First-principles data

| Formula | Space group | Functional | Result |
|---|---|---|---|
| CoInTeO6 | P312 | r²SCAN+U | rms displacement along one axis at 298 K (Co) 0.053 Å; rms displacement along one axis at 298 K (In) 0.061 Å; rms displacement along one axis at 298 K (Te) 0.050 Å; rms displacement along one axis at 298 K (O) 0.070 Å |
| half-Heusler VRuSb | - | DFT (r2SCAN) | rms displacement along one axis at 298 K (V) 0.070 Å; rms displacement along one axis at 298 K (Ru) 0.068 Å; rms displacement along one axis at 298 K (Sb) 0.070 Å |
| β-CuB4O7 | - | DFT (r2SCAN) | rms displacement along one axis at 298 K (Cu) 0.063 Å; rms displacement along one axis at 298 K (B) 0.057 Å; rms displacement along one axis at 298 K (O) 0.059 Å |
| Rh2Al9 | P21/c | DFT (r2SCAN) | rms displacement along one axis at 298 K (Rh) 0.060 Å; rms displacement along one axis at 298 K (Al) 0.094 Å |